{"compound": "vanadium pentoxide", "space_group": "I4₁, no. 80", "method": "r2SCAN+U", "unit-cell volume [Å³]": 655.2, "number of atoms in the cell": 28, "volume per atom [Å³]": 23.40}
{"compound": "AgRhPuO₆", "space_group": "C2/c, no. 15", "method": "r²SCAN", "unit-cell volume (Z = 4) [Å³]": 463.7}
{"compound": "GeSe2O6", "space_group": "P21/c", "method": "r²SCAN", "unit-cell volume (18 atoms) [Å³]": 254.8}
{"compound": "MnTaO₄", "space_group": "P1̄, no. 2", "method": "r2SCAN+U", "unit-cell volume [Å³]": 132.7, "number of formula units Z": 2, "volume per atom [Å³]": 11.06}
{"compound": "CsZn₄Bi₂As", "space_group": "P4/mmm, no. 123", "method": "PET-OMat-S (machine-learned potential)", "unit-cell volume [Å³]": 230.9, "number of formula units Z": 1}
{"compound": "BaLa₂Th₂O₈", "space_group": "R3̄m, no. 166", "method": "r²SCAN", "unit-cell volume (hexagonal axes) [Å³]": 638.8, "number of formula units Z": 3, "volume per atom [Å³]": 16.38}
{"compound": "Ga₂TiI₆", "space_group": "P2₁/c, no. 14", "method": "r2SCAN+D4", "unit-cell volume [Å³]": 637.6, "number of atoms in the cell": 18, "volume per atom [Å³]": 35.42}
{"compound": "Pb₂BiO₂(PO₄)", "space_group": "Pnma, no. 62", "method": "r²SCAN", "unit-cell volume (Z = 4) [Å³]": 652.4}
{"compound": "TaNbMo2", "space_group": "Fm-3m", "method": "r²SCAN", "unit-cell volume [Å³]": 266.3, "number of formula units Z": 4}
{"compound": "Al₂C", "space_group": "P3̄m1, no. 164", "method": "PBEsol", "unit-cell volume [Å³]": 36.65, "number of formula units Z": 1}
{"compound": "CaNd₈S₉F₈", "space_group": "P4/nmm, no. 129", "method": "r²SCAN", "unit-cell volume [Å³]": 957.3, "number of formula units Z": 2}
{"compound": "2H-ScCuO₂", "space_group": "P6₃/mmc, no. 194", "method": "rigid-ion Morse (force field)", "unit-cell volume [Å³]": 101.8, "number of atoms in the cell": 8, "volume per atom [Å³]": 12.72}
{"compound": "Sr3V2O8", "space_group": "R-3m", "method": "r²SCAN", "unit-cell volume (hexagonal axes) [Å³]": 551.2, "number of formula units Z": 3}
{"compound": "Ga₂TeSe", "space_group": "P3m1, no. 156", "method": "MACE-MPA-0+D3(BJ) (machine-learned potential)", "unit-cell volume [Å³]": 214.9, "number of formula units Z": 2, "volume per atom [Å³]": 26.86}
{"compound": "Au₃SbSe₄", "space_group": "I4̄2m, no. 121", "method": "HSE06", "unit-cell volume (16 atoms) [Å³]": 431.8}
{"compound": "CaNiB₃O₇", "space_group": "Cmme, no. 67", "method": "PBE+U", "unit-cell volume (Z = 4) [Å³]": 426.2, "volume per atom [Å³]": 8.880}
{"compound": "Ru2Si", "space_group": "Pnma", "method": "r²SCAN", "unit-cell volume (12 atoms) [Å³]": 155.9, "volume per atom [Å³]": 12.99}
{"compound": "ZnAlAsS", "space_group": "R3m, no. 160", "method": "PBEsol", "unit-cell volume (hexagonal axes) [Å³]": 252.8, "number of formula units Z": 3}
{"compound": "In₅N₂AsSb₂", "space_group": "Cm, no. 8", "method": "PBEsol", "unit-cell volume [Å³]": 483.2, "number of atoms in the cell": 20, "volume per atom [Å³]": 24.16}
{"compound": "beta-cobalt", "method": "WC", "unit-cell volume (4 atoms) [Å³]": 42.18}
{"compound": "InGaN₂", "space_group": "R3m, no. 160", "method": "PET-OMat-S (machine-learned potential)", "unit-cell volume (hexagonal axes) [Å³]": 166.9, "number of formula units Z": 3, "volume per atom [Å³]": 13.91}
{"compound": "KGaSiS₄", "space_group": "I4̄, no. 82", "method": "r²SCAN", "unit-cell volume (14 atoms) [Å³]": 349.3}
{"compound": "NiNb2N4", "space_group": "P-1", "method": "r²SCAN", "unit-cell volume [Å³]": 82.46, "number of formula units Z": 1}
{"compound": "BeTe", "space_group": "P42/mnm", "method": "GFN1-xTB (tight binding)", "unit-cell volume [Å³]": 180.6, "number of atoms in the cell": 8, "volume per atom [Å³]": 22.57}